Computed values

According to r2SCAN, MnPd4Au (Cmmm) has a formation energy relative to the convex hull of 4 meV per atom, a cohesion energy of 4.13 eV atom⁻¹, a density of states at the Fermi energy of 0.59 per eV per atom, a bare electronic specific heat coefficient γ of 8.34 mJ/(mol K²), a calculated density of 12.26 g/cm^3 and a formation energy E_f calculated with spin–orbit coupling (SOC) of -0.290 eV atom⁻¹.